GeSb₂Se₅ (C2/m) by r2SCAN+rVV10 → density 5.21 g/cm^3, E_compound − E_competing phases 13 meV atom⁻¹, atomization energy per atom 3.18 eV atom⁻¹
TiO₂ (P2₁/m) by DFT (r2SCAN) → density 3.81 g/cm^3, E_compound − E_competing phases 94 meV atom⁻¹, atomization energy per atom 6.69 eV atom⁻¹; vs experiment: TiO2 (phase not stated): cohesive energy 6.59 eV per atom (atomization enthalpy at 298 K, from measured heats, thermochemical cycle); TiO2 (rutile, P42/mnm): density 4.25 g/cm³ (from X-ray cell)
MoCo₂ (I4₁/amd) by DFT (PBEsol) → density 10.20 g/cm^3, mean distance to the closest neighbouring atom 2.497 Å, unit cell dimension a 3.581 Å, c lattice constant 21.71 Å, Mo-site bond length averaged over the 12 nearest neighbours 2.555 Å
ScTi₂N₂ (Immm) by DFT (r2SCAN) → density 4.54 g/cm^3, E_compound − E_competing phases 49 meV atom⁻¹, atomization energy per atom 6.29 eV atom⁻¹, N(EF) 0.51 per eV per atom